Crystal  Symmetry  Case  Theory  Remark  Mean nearest-neighbour (NN) distance of hafnium for a coordination number of 4 [Å]
HfZr2GeO8  I-4  1/1 superlattice  r2SCAN meta-GGA  doubtful: two programs disagree under PBEsol  2.024